Calculated properties

r2SCAN predicts that Ta3S4 (#176) has a volume of the conventional unit cell (Z = 2) of 269.4 Å³.